DFT results

1. Mg10(CN2)9BrCl in P2/m: r2SCAN+rVV10 unit cell volume 914.9 Å³, number of atoms in the cell 78, volume per atom 11.73 Å³
2. Na$_{2}$GeWSe$_{6}$ in R3: GGA-PBEsol unit cell volume (hexagonal axes) 748.9 Å³, number of formula units Z 3, volume per atom 24.96 Å³
3. PtIrLaSi$_{2}$ in P4/nmm: r²SCAN unit cell volume (Z = 2) 178.6 Å³
4. GaAsO$_{3}$ in R3m: r2SCAN+D4 unit cell volume (hexagonal axes) 184.5 Å³, number of atoms in the cell 15
5. Pb$_{3}$SeTe$_{2}$ in P$\bar{3}$m1: CHGNet 0.3.0 (machine-learned potential) unit cell volume 202.0 Å³, number of formula units Z 1
6. D022 TaNi3 in I4/mmm: r²SCAN unit cell volume 96.06 Å³, number of formula units Z 2
7. TiLi$_{2}$S$_{3}$ in C2/m: r2SCAN+rVV10 unit cell volume (24 atoms) 388.3 Å³
8. Cu$_{2}$Ag in Cmcm: r²SCAN unit cell volume (12 atoms) 161.6 Å³
9. Sc$_{2}$HgSe$_{2}$Te$_{2}$ in C2: r²SCAN unit cell volume 471.5 Å³, number of atoms in the cell 14
10. Ni$_{2}$ZrYSi$_{2}$ in P6$_{3}$/mmc: r²SCAN unit cell volume 198.1 Å³, number of atoms in the cell 12, volume per atom 16.51 Å³
11. Nb6AlP in Pm-3: LDA unit cell volume 128.6 Å³, number of atoms in the cell 8, volume per atom 16.08 Å³
12. tetragonal GeAs: LDA unit cell volume (4 atoms) 77.89 Å³